Calculated properties

According to DFT (r2SCAN), La2Rh2Sb [No. 127] has a ⟨q_Bader⟩(La) of 1.39 e, a ⟨q_Bader⟩(Rh) of -1.03 e and a ⟨q_Bader⟩(Sb) of -0.72 e. According to DFT (r2SCAN), calcium dioxide [No. 15] has a ⟨q_Bader⟩(Ca) of 1.60 e and a ⟨q_Bader⟩(O) of -0.80 e. At the r²SCAN+rVV10 level, KCu2InCl6 [R-3] shows a ⟨q_Bader⟩(K) of 0.86 e, a ⟨q_Bader⟩(Cu) of 0.66 e, a ⟨q_Bader⟩(In) of 1.72 e and a ⟨q_Bader⟩(Cl) of -0.65 e. At the DFT (r2SCAN) level, Dy3SbO3 [C2/m] shows a ⟨q_Bader⟩(Dy) of 2.01 e, a ⟨q_Bader⟩(Sb) of -1.71 e and a ⟨q_Bader⟩(O) of -1.44 e. At the DFT (r2SCAN) level, HfIrPdIn [No. 216] shows a ⟨q_Bader⟩(Hf) of 1.80 e, a ⟨q_Bader⟩(Ir) of -1.61 e, a ⟨q_Bader⟩(Pd) of -0.77 e and a ⟨q_Bader⟩(In) of 0.57 e. According to DFT (r2SCAN), NbNi4Al5 [No. 123] has a ⟨q_Bader⟩(Nb) of 0.06 e, a ⟨q_Bader⟩(Ni) of -1.94 e and a ⟨q_Bader⟩(Al) of 1.54 e. According to DFT (r2SCAN), ScMgGa4 [No. 71] has a ⟨q_Bader⟩(Sc) of 1.43 e, a ⟨q_Bader⟩(Mg) of 1.56 e and a ⟨q_Bader⟩(Ga) of -0.75 e. At the r²SCAN+rVV10 level, C13H17ClN4O4 [No. 4] shows a ⟨q_Bader⟩(C) of 0.54 e, a ⟨q_Bader⟩(H) of 0.13 e, a ⟨q_Bader⟩(O) of -1.18 e, a ⟨q_Bader⟩(N) of -1.05 e and a ⟨q_Bader⟩(Cl) of -0.31 e. According to r²SCAN+rVV10, PdTeSe4 [No. 12] has a ⟨q_Bader⟩(Pd) of 0.20 e, a ⟨q_Bader⟩(Te) of 0.45 e and a ⟨q_Bader⟩(Se) of -0.16 e. At the r²SCAN+rVV10 level, La3YBi4 [No. 65] shows a ⟨q_Bader⟩(La) of 1.55 e, a ⟨q_Bader⟩(Y) of 1.72 e and a ⟨q_Bader⟩(Bi) of -1.59 e. According to DFT (r2SCAN), AuGaSn [No. 2] has a ⟨q_Bader⟩(Au) of -0.90 e, a ⟨q_Bader⟩(Ga) of 0.39 e and a ⟨q_Bader⟩(Sn) of 0.52 e.